DFT results

crystal, symmetry, functional, DMFT plasma frequency from the optical conductivity below 0.5 eV [eV]
Ce₂Co₁₅Ni₂, R3̄m, "r²SCAN+DMFT at 600 K with a fixed double counting and no 4f levels on trivalent Ce, paramagnetic, from the conductivity under 0.5 eV", 5.13